{"compound": "In2GaAlN4", "space_group": "Cm", "method": "DFT (PBE)", "unit cell volume (16 atoms) [Å³]": 215.7}